First-principles data

compound  space group  case  theory  result
CuIn2AsS2  #119  at a temperature of 300 K  r2SCAN meta-GGA  upper cut-off frequency enclosing 50% of the integrated spectral thermal conductivity κ(ω) for 100 nm grains 45 cm⁻¹; upper cut-off frequency enclosing 90% of the integrated spectral thermal conductivity κ(ω) for 100 nm grains 88 cm⁻¹
LaMg3Sb3  #148  at a temperature of 600 K  r2SCAN+rVV10  upper cut-off frequency enclosing 50% of the integrated spectral thermal conductivity κ(ω) for 100 nm grains 41 cm⁻¹; upper cut-off frequency enclosing 90% of the integrated spectral thermal conductivity κ(ω) for 100 nm grains 96 cm⁻¹
NiCoRhO4  #91  at a temperature of 600 K  r2SCAN+U  upper cut-off frequency enclosing 50% of the integrated spectral thermal conductivity κ(ω) for 100 nm grains 83 cm⁻¹; upper cut-off frequency enclosing 90% of the integrated spectral thermal conductivity κ(ω) for 100 nm grains 192 cm⁻¹
MgZrRhAl  #216  at a temperature of 300 K  r2SCAN meta-GGA  upper cut-off frequency enclosing 50% of the integrated spectral thermal conductivity κ(ω) for 100 nm grains 86 cm⁻¹; upper cut-off frequency enclosing 90% of the integrated spectral thermal conductivity κ(ω) for 100 nm grains 195 cm⁻¹
ordered BaTe0.25S0.75  #65  at a temperature of 600 K  r2SCAN+rVV10  upper cut-off frequency enclosing 50% of the integrated spectral thermal conductivity κ(ω) for 100 nm grains 42 cm⁻¹; upper cut-off frequency enclosing 90% of the integrated spectral thermal conductivity κ(ω) for 100 nm grains 96 cm⁻¹
Gd2IrO6  #19  at a temperature of 600 K  r2SCAN meta-GGA  upper cut-off frequency enclosing 50% of the integrated spectral thermal conductivity κ(ω) for 100 nm grains 47 cm⁻¹; upper cut-off frequency enclosing 90% of the integrated spectral thermal conductivity κ(ω) for 100 nm grains 119 cm⁻¹
BaMo2O5(SeO3)2  #36  at a temperature of 300 K  r2SCAN meta-GGA  upper cut-off frequency enclosing 50% of the integrated spectral thermal conductivity κ(ω) for 100 nm grains 52 cm⁻¹
Sr2NdSbO6  #14  at a temperature of 300 K  r2SCAN meta-GGA  upper cut-off frequency enclosing 50% of the integrated spectral thermal conductivity κ(ω) for 100 nm grains 64 cm⁻¹; upper cut-off frequency enclosing 90% of the integrated spectral thermal conductivity κ(ω) for 100 nm grains 227 cm⁻¹
HgPdP2O7  #15  at a temperature of 300 K  r2SCAN meta-GGA  upper cut-off frequency enclosing 50% of the integrated spectral thermal conductivity κ(ω) for 100 nm grains 57 cm⁻¹
PdAuTeO6  #15  at a temperature of 600 K  r2SCAN meta-GGA  upper cut-off frequency enclosing 50% of the integrated spectral thermal conductivity κ(ω) for 100 nm grains 72 cm⁻¹; upper cut-off frequency enclosing 90% of the integrated spectral thermal conductivity κ(ω) for 100 nm grains 183 cm⁻¹
CoTeO3  Pnma  at 600 K  r2SCAN+U  upper cut-off frequency enclosing 50% of the integrated spectral thermal conductivity κ(ω) for 100 nm grains 66 cm⁻¹; upper cut-off frequency enclosing 90% of the integrated spectral thermal conductivity κ(ω) for 100 nm grains 304 cm⁻¹
AlVMoO7  #62  at a temperature of 300 K  r2SCAN meta-GGA  upper cut-off frequency enclosing 50% of the integrated spectral thermal conductivity κ(ω) for 100 nm grains 94 cm⁻¹; upper cut-off frequency enclosing 90% of the integrated spectral thermal conductivity κ(ω) for 100 nm grains 367 cm⁻¹
CaNiPt3O8  #166  at a temperature of 600 K  r2SCAN+U  upper cut-off frequency enclosing 50% of the integrated spectral thermal conductivity κ(ω) for 100 nm grains 83 cm⁻¹; upper cut-off frequency enclosing 90% of the integrated spectral thermal conductivity κ(ω) for 100 nm grains 228 cm⁻¹
Ca2MgO3  #164  at a temperature of 600 K  r2SCAN meta-GGA  upper cut-off frequency enclosing 50% of the integrated spectral thermal conductivity κ(ω) for 100 nm grains 178 cm⁻¹; upper cut-off frequency enclosing 90% of the integrated spectral thermal conductivity κ(ω) for 100 nm grains 362 cm⁻¹
ordered Hg0.25Cd0.75S  #215  at a temperature of 300 K  r2SCAN+rVV10  upper cut-off frequency enclosing 50% of the integrated spectral thermal conductivity κ(ω) for 100 nm grains 53 cm⁻¹; upper cut-off frequency enclosing 90% of the integrated spectral thermal conductivity κ(ω) for 100 nm grains 119 cm⁻¹
La2ZnPdO6  #14  at a temperature of 600 K  r2SCAN meta-GGA  upper cut-off frequency enclosing 50% of the integrated spectral thermal conductivity κ(ω) for 100 nm grains 63 cm⁻¹; upper cut-off frequency enclosing 90% of the integrated spectral thermal conductivity κ(ω) for 100 nm grains 226 cm⁻¹
Tb7CoI12  R-3  at 600 K  r2SCAN+rVV10  upper cut-off frequency enclosing 50% of the integrated spectral thermal conductivity κ(ω) for 100 nm grains 21 cm⁻¹; upper cut-off frequency enclosing 90% of the integrated spectral thermal conductivity κ(ω) for 100 nm grains 71 cm⁻¹
YCu2O4  #15  at a temperature of 300 K  r2SCAN meta-GGA  upper cut-off frequency enclosing 50% of the integrated spectral thermal conductivity κ(ω) for 100 nm grains 101 cm⁻¹; upper cut-off frequency enclosing 90% of the integrated spectral thermal conductivity κ(ω) for 100 nm grains 214 cm⁻¹
MoSeS  #164  at a temperature of 300 K  r2SCAN+rVV10  upper cut-off frequency enclosing 50% of the integrated spectral thermal conductivity κ(ω) for 100 nm grains 100 cm⁻¹; upper cut-off frequency enclosing 90% of the integrated spectral thermal conductivity κ(ω) for 100 nm grains 158 cm⁻¹
La2ZrO5  #62  at a temperature of 300 K  r2SCAN meta-GGA  upper cut-off frequency enclosing 50% of the integrated spectral thermal conductivity κ(ω) for 100 nm grains 75 cm⁻¹; upper cut-off frequency enclosing 90% of the integrated spectral thermal conductivity κ(ω) for 100 nm grains 454 cm⁻¹
BaHfS3  Pnma  at 300 K  r2SCAN meta-GGA  upper cut-off frequency enclosing 50% of the integrated spectral thermal conductivity κ(ω) for 100 nm grains 76 cm⁻¹; upper cut-off frequency enclosing 90% of the integrated spectral thermal conductivity κ(ω) for 100 nm grains 143 cm⁻¹
CoTiTeO6  #163  at a temperature of 600 K  r2SCAN+U  upper cut-off frequency enclosing 50% of the integrated spectral thermal conductivity κ(ω) for 100 nm grains 86 cm⁻¹; upper cut-off frequency enclosing 90% of the integrated spectral thermal conductivity κ(ω) for 100 nm grains 296 cm⁻¹
FeH2P2O7  #15  at a temperature of 600 K  r2SCAN+U  upper cut-off frequency enclosing 50% of the integrated spectral thermal conductivity κ(ω) for 100 nm grains 70 cm⁻¹
Ac2Zr2O7  #227  at a temperature of 300 K  r2SCAN meta-GGA  upper cut-off frequency enclosing 50% of the integrated spectral thermal conductivity κ(ω) for 100 nm grains 75 cm⁻¹; upper cut-off frequency enclosing 90% of the integrated spectral thermal conductivity κ(ω) for 100 nm grains 276 cm⁻¹
Tl2SrO4  #62  at a temperature of 300 K  r2SCAN meta-GGA  upper cut-off frequency enclosing 50% of the integrated spectral thermal conductivity κ(ω) for 100 nm grains 62 cm⁻¹; upper cut-off frequency enclosing 90% of the integrated spectral thermal conductivity κ(ω) for 100 nm grains 164 cm⁻¹
Rb3Sr2UO6  #12  at a temperature of 600 K  r2SCAN+U  upper cut-off frequency enclosing 50% of the integrated spectral thermal conductivity κ(ω) for 100 nm grains 66 cm⁻¹; upper cut-off frequency enclosing 90% of the integrated spectral thermal conductivity κ(ω) for 100 nm grains 395 cm⁻¹
Ba4ZrO6  #167  at a temperature of 600 K  r2SCAN meta-GGA  upper cut-off frequency enclosing 50% of the integrated spectral thermal conductivity κ(ω) for 100 nm grains 56 cm⁻¹; upper cut-off frequency enclosing 90% of the integrated spectral thermal conductivity κ(ω) for 100 nm grains 227 cm⁻¹
Ga2SeS2  #44  at a temperature of 600 K  r2SCAN meta-GGA  upper cut-off frequency enclosing 50% of the integrated spectral thermal conductivity κ(ω) for 100 nm grains 63 cm⁻¹; upper cut-off frequency enclosing 90% of the integrated spectral thermal conductivity κ(ω) for 100 nm grains 118 cm⁻¹
GaS  #187  at a temperature of 600 K  r2SCAN+rVV10  upper cut-off frequency enclosing 50% of the integrated spectral thermal conductivity κ(ω) for 100 nm grains 84 cm⁻¹; upper cut-off frequency enclosing 90% of the integrated spectral thermal conductivity κ(ω) for 100 nm grains 140 cm⁻¹
Tb2Co(SO4)2(TeO3)2  P-1  at 300 K  r2SCAN+U  upper cut-off frequency enclosing 50% of the integrated spectral thermal conductivity κ(ω) for 100 nm grains 48 cm⁻¹
CdGa4Sb4S  #160  at a temperature of 300 K  r2SCAN+rVV10  upper cut-off frequency enclosing 50% of the integrated spectral thermal conductivity κ(ω) for 100 nm grains 58 cm⁻¹; upper cut-off frequency enclosing 90% of the integrated spectral thermal conductivity κ(ω) for 100 nm grains 109 cm⁻¹
LuCuS2  #62  at a temperature of 300 K  r2SCAN meta-GGA  upper cut-off frequency enclosing 50% of the integrated spectral thermal conductivity κ(ω) for 100 nm grains 44 cm⁻¹; upper cut-off frequency enclosing 90% of the integrated spectral thermal conductivity κ(ω) for 100 nm grains 124 cm⁻¹